Formula	Space group	Functional	Elastic constant C12 [GPa]	Elastic constant C44 [GPa]	Largest spin moment on one atom [μB]	Poisson's ratio (Hill average)	Longitudinal speed of sound in a polycrystal [km/s]	Transverse speed of sound in a polycrystal [km/s]
Fe3As	#221	DFT (r2SCAN)	129.5	91.77	2.910	0.313	5.591	2.914